First-principles data

GaCsCl₃ (space group P1̄, No. 2) by PBEsol+D3(BJ) => computed electronic band gap 3.74 eV
TmInSnCl6 (space group P312) by r2SCAN+rVV10 => electron eff. mass (ab plane) 1.4 m₀, conduction-band effective mass along c 1.5 m₀
MnBi₂SbO₈ (space group Cmmm, No. 65) by r2SCAN+U => Bi 6s orbital occupancy per atom 1.4, occupied Bi 6s band centre relative to EF -9.26 eV, Bi 6p orbital occupancy per atom 1.1, occupied Bi 6p band centre relative to EF -5.44 eV, Mn 3d orbital occupancy per atom 4.9, occupied Mn 3d band centre relative to EF -4.00 eV
MgHgSe2 (space group R3m), neutral Hg vacancy, Hg-rich by r2SCAN+rVV10 => change in net magnetic moment 0.0 μ_B
La3GaN (space group Imma) by r2SCAN+rVV10 => average interband contribution to Im(ε) in the 800–2500 nm range 26
C4H10Cl4NbS2 (space group P21) by r2SCAN+rVV10 => computed Eg^dir 0.76 eV
Ga₂Cu₂SeS₃ (space group C2, No. 5) by r2SCAN+rVV10 => compression modulus 85 GPa
Pm-3m HfRu(110) on F-43m AlSb(110) by r2SCAN+rVV10 (remark: this method failed a lab check: work of separation) => W_sep 2.42 J m⁻²
Zr₅Sc₅Ge₆ (space group Amm2, No. 38) by r2SCAN meta-GGA => DOS at the Fermi level 0.39 per eV per atom
Ni₅Si₂P₃ (space group Pbca, No. 61) by r2SCAN meta-GGA => average interband contribution to Im(ε) in the 800–2500 nm range 40
VMoS₂Se₂ (space group P6̄m2, No. 187), neutral Mo-on-Se antisite, supercell of 24 atoms by rVV10 => density of states within about 0.4 eV of the Fermi energy 0.512 states/eV per atom, spin polarization near EF 0.58 %, M_tot per cell 2.076 μ_B, maximum atom-resolved spin moment 1.562 μ_B
Cu₂Pd₂LaCa (space group P3̄m1, No. 164) by r2SCAN meta-GGA (remark: metallic, and in good metals electrons carry most of the heat) => B/G 3.01, speed of longitudinal sound waves 3.86 km s⁻¹, speed of sound (transverse waves) 1.85 km s⁻¹, average elastic wave velocity vm 2.08 km s⁻¹, Debye temperature 225 K, minimum lattice contribution to the thermal conductivity 0.56 W/m·K
InSb2Se (space group C2/m) by r2SCAN + SOC (remark: The undoped crystal's own electrons and holes change the coefficient by 10 μV/K or more up to 10¹⁹ per cm³ at 300 K, up to 10²⁰ at 600 K and up to 10²⁰ at 900 K, and the second set's often at heavier doping and lower temperature too. Those values hang on the overlap, and on giving electrons and holes the same relaxation time. r2SCAN can close a real gap. HSE06 gives these bands a gap of 0.17 eV) => undoped electrical conductivity over relaxation time at 300 K 1.5 ×10¹⁸ per Ω m s, undoped electrical conductivity over relaxation time at 600 K 3.9 ×10¹⁸ per Ω m s, undoped electrical conductivity over relaxation time at 900 K 7.4 ×10¹⁸ per Ω m s
TaO (space group R3̄m, No. 166) by r2SCAN meta-GGA => lowest q = 0 optical phonon frequency ν_opt (minus sign if imaginary) 186.0 cm⁻¹
SrBi₆O₂₀P₄ (space group P1̄, No. 2), hole transport by HSE06 + SOC (remark: The holes are so heavy that they may hop rather than move in bands, which the calculation assumes) => absolute Seebeck coefficient S(T = 900 K) at doping level N = 1e+18 cm⁻³ 816 μV/K, absolute Seebeck coefficient S(T = 900 K) at doping level N = 1e+19 cm⁻³ 618 μV/K, absolute Seebeck coefficient S(T = 900 K) at doping level N = 1e+20 cm⁻³ 420 μV/K, absolute Seebeck coefficient S(T = 900 K) at doping level N = 1e+21 cm⁻³ 222 μV/K
Y3AgZn2 (space group P4/mmm) by HSE06 hybrid DFT (remark: without LO-TO splitting) => highest-frequency Γ mode without LO–TO splitting 148 cm⁻¹
RhLaO₃ (space group Pnma, No. 62), vacancy on the O sublattice, 8d site (0.2, 0.55, 0.7) by DD-RSH-CAM => trap level Et − Ev (+/0) 0.47 eV, trap depth Ec − Et (+/0) 2.13 eV, trap level Et − Ev (0/-) 1.42 eV, trap depth Ec − Et (0/-) 1.18 eV
AlCdSiAs₃ (space group P2₁, No. 4) by HSEsol => computed energy gap including spin-orbit interaction 1.83 eV, ΔE vs. competing phases 10 meV/atom
AlRb₃O₃ (space group C2/m, No. 12), hole transport by HSE06 + SOC (remark: The holes are so heavy that they may hop rather than move in bands, which the calculation assumes) => absolute Seebeck coefficient S(T = 300 K) at doping level N = 1e+18 cm⁻³ 686 μV/K, absolute Seebeck coefficient S(T = 300 K) at doping level N = 1e+19 cm⁻³ 488 μV/K, absolute Seebeck coefficient S(T = 300 K) at doping level N = 1e+20 cm⁻³ 296 μV/K, absolute Seebeck coefficient S(T = 300 K) at doping level N = 1e+21 cm⁻³ 139 μV/K
CuC10N2H6Br6 (space group P-1) by HSE06 hybrid DFT => magnitude of the largest Cu magnetic moment within atomic spheres 0.61 μ_B
AlIr₃Ge₃ (space group P4₁2₁2, No. 92) by r2SCAN meta-GGA => atomic volume 16.1 A^3/atom
TiNi4Ir (space group C2/m) by r2SCAN meta-GGA => computed electronic band gap 0.00 eV
cubic perovskite YbCsF₃, n-type conduction by r2SCAN + SOC (remark: The undoped crystal's own electrons and holes change the coefficient by 10 μV/K or more up to 10²⁰ per cm³ at 300 K, up to 10²⁰ at 600 K and up to 10²¹ at 900 K, and the second set's often at heavier doping and lower temperature too. Those values hang on the gap, and on giving electrons and holes the same relaxation time. r2SCAN can close a real gap. HSE06 gives these bands a gap of 1.18 eV) => absolute Seebeck coefficient S(T = 600 K) at doping level N = 1e+18 cm⁻³ -35 μV/K, absolute Seebeck coefficient S(T = 600 K) at doping level N = 1e+19 cm⁻³ -35 μV/K, absolute Seebeck coefficient S(T = 600 K) at doping level N = 1e+20 cm⁻³ -35 μV/K, absolute Seebeck coefficient S(T = 600 K) at doping level N = 1e+21 cm⁻³ -28 μV/K
Sn2Si2CGe3 (space group Cmm2) by PET-OMAD-S (machine-learned potential) => G_Hill 37.11 GPa, Hill Young's modulus EH 95.82 GPa, Poisson's ratio (Voigt–Reuss–Hill average) 0.291, Vickers hardness (empirical model) 5.603 GPa, aggregate compressional wave velocity VP 4.949 km s⁻¹, S-wave velocity of the polycrystalline material 2.687 km s⁻¹
ZnNi₄La (space group Cmmm, No. 65) by HSE06 hybrid DFT => enthalpy of formation -0.29 eV per atom
IrPd2 (space group I4/mmm) by DFT (PBEsol) => compression modulus 255 GPa
3R-TaS₂ (space group R3m, No. 160) by r2SCAN+rVV10 => Ta 5d orbital occupancy per atom 3.8, S 3p orbital occupancy per atom 4.4, sulfur 3p band centre (filled states only, valence band top at zero) -3.21 eV
PTaO₄ (space group Amm2, No. 38) by r2SCAN meta-GGA => total (electronic + ionic) dielectric constant 25.2
La5NSe4 (space group I4/m) by r2SCAN meta-GGA => enthalpy of formation -2.05 eV per atom
Ag₃Sc₂ (space group I4/mmm, No. 139) by r2SCAN meta-GGA => modulus of elasticity in shear 34.4 GPa, Young's modulus of elasticity 92.1 GPa, Poisson's ratio (μ) 0.34, theoretical density 7.17 g/cm3, inverse volume compressibility 93.8 GPa, AU 2.0
CuDy₂RbSe₄ (space group Cmcm, No. 63) by r2SCAN+rVV10 => C11 108 GPa, C12 35.6 GPa, C13 25.9 GPa, C22 77.3 GPa, C23 37.9 GPa, C33 95.2 GPa
Pt₆PdFe (space group P4/mmm, No. 123) by r2SCAN meta-GGA => Fe-projected spin moment magnitude from a calculation with spin-orbit coupling 3.52 μ_B, Pd-projected spin moment magnitude from a calculation with spin-orbit coupling 0.11 μ_B, Pt-projected spin moment magnitude from a calculation with spin-orbit coupling 0.28 μ_B, spin contribution to the total magnetic moment with SOC 5.12 μB per formula unit